CoCs2I4 in Pnma, no. 62 by r2SCAN+U+rVV10 and HSE06 → highest polar longitudinal optical phonon frequency 219 cm-1
B2CaHfO6 in R-3, no. 148 by r²SCAN → clamped-ion permittivity ε∞ computed with the r2SCAN functional 3.19
BaO8TiV2 in C2/m, no. 12, CB electrons by r2SCAN + SOC → Seebeck coefficient (1e+18 cm⁻³ doping, 900 K) -680 μV/K, Seebeck coefficient (1e+19 cm⁻³ doping, 900 K) -482 μV/K, Seebeck coefficient (1e+20 cm⁻³ doping, 900 K) -286 μV/K, Seebeck coefficient (1e+21 cm⁻³ doping, 900 K) -105 μV/K
In2Na2S3Te in C2, no. 5 by r²SCAN (remark: without LO-TO splitting) → ω_max(Γ) 326 cm-1
HLaS2 in P2_1/m, no. 11, uniaxial strain ε = -2% along [100] by rSCAN → calculated E_gap 2.8 eV
AlCuS2 in P3m1, no. 156 by AFQMC → E_coh per atom 4.218 eV per atom
Ba2BiLaO6 in R-3, no. 148 by PET-OMAD-S (machine-learned potential) → volume 17 Å3/atom
MgO2Zn in C2/m, no. 12, -3% (001) biaxial strain by PET-MAD-S 1.6 (machine-learned potential) → volume 9 Å3/atom